Computed values

According to HSE06, trigonal Re<sub>2</sub>Ta<sub>2</sub>STe<sub>7</sub> (P3m1, #156) (remark: doubtful: it includes the strain energy of another functional's geometry) has a formation energy per atom of -0.25 eV/atom. At the LDA level, CdPb2SSeTe (#8) shows a formation energy per atom of -0.45 eV/atom. According to PBEsol, hexagonal Ir<sub>3</sub>Nb (P6<sub>3</sub>/mmc, #194) has a formation energy per atom of -0.64 eV/atom. According to r2SCAN+rVV10, monoclinic CoAg<sub>4</sub>S<sub>3</sub> (Cc, #9) has a formation energy per atom of -0.15 eV/atom. According to rVV10, Ir3PtGe4 (P4/mmm) (remark: doubtful: it includes the strain energy of another functional's geometry) has a formation energy per atom of 0.10 eV/atom. According to r2SCAN, rhombohedral BiYBa<sub>2</sub>O<sub>6</sub> (R-3, #148) has a formation energy per atom of -2.67 eV/atom. According to r2SCAN, monoclinic AlAgGeS<sub>4</sub> (C2, #5) has a formation energy per atom of -0.65 eV/atom. At the r2SCAN+rVV10 level, rhombohedral Na<sub>4</sub>Al<sub>3</sub>Si<sub>3</sub>O<sub>13</sub>H (R3c, #161) shows a formation energy per atom of -2.81 eV/atom. At the r2SCAN+rVV10 level, triclinic Ti<sub>3</sub>Se<sub>7</sub> (P-1, #2) shows a formation energy per atom of -1.07 eV/atom. According to LAK, monoclinic CrClBr<sub>2</sub> (C2/m, #12) (remark: doubtful: it includes the strain energy of another functional's geometry) has a formation energy per atom of -1.37 eV/atom. At the r2SCAN+rVV10 level, monoclinic PtBiO<sub>4</sub> (C2, #5) shows a formation energy per atom of -0.93 eV/atom. According to r2SCAN+U, monoclinic NpFeSr<sub>2</sub>O<sub>6</sub> (P2<sub>1</sub>/c, #14) has a formation energy per atom of -3.01 eV/atom. At the r2SCAN+rVV10 level, trigonal VTaCSe<sub>2</sub> (P3m1, #156) shows a formation energy per atom of -0.82 eV/atom. At the r2SCAN+U level, rhombohedral MgCr<sub>3</sub>S<sub>6</sub>O<sub>24</sub> (R3, #146) shows a formation energy per atom of -1.81 eV/atom. At the r2SCAN level, rhombohedral RhNiSr<sub>3</sub>O<sub>6</sub> (R-3c, #167) shows a formation energy per atom of -2.17 eV/atom. According to r2SCAN+rVV10, monoclinic Sc<sub>2</sub>RbCl<sub>6</sub> (C2/m, #12) has a formation energy per atom of -2.42 eV/atom. At the r2SCAN+rVV10 level, trigonal InMgTlBr<sub>6</sub> (P312, #149) shows a formation energy per atom of -1.21 eV/atom. At the r2SCAN+U level, triclinic V<sub>6</sub>Si<sub>2</sub>O<sub>13</sub> (P-1, #2) shows a formation energy per atom of -2.68 eV/atom. According to r2SCAN, Cr2Mn3Ga (P-3m1) (no spin) has a formation energy per atom of 0.23 eV/atom. At the LDA level, β-brass (CuZn) (Pm-3m) shows a formation energy per atom of -0.11 eV/atom. When CuZn (Pm-3m) is measured, the formation enthalpy is -23.45 kJ/mol (β′, 298 K). At the OFR2 level, tetragonal ZnPdLaSi<sub>2</sub> (I-4m2, #119) shows a formation energy per atom of -0.79 eV/atom. According to LAK, cubic BiSnAu (P-43m, #215) has a formation energy per atom of 0.12 eV/atom. At the revPBE level, trigonal Rb<sub>2</sub>ZrF<sub>6</sub> (rubidium hexafluorozirconate) (P-3m1, #164) shows a formation energy per atom of -3.32 eV/atom. At the TM level, BaMg2O3 (Immm) (remark: doubtful: it includes the strain energy of another functional's geometry) shows a formation energy per atom of -2.74 eV/atom.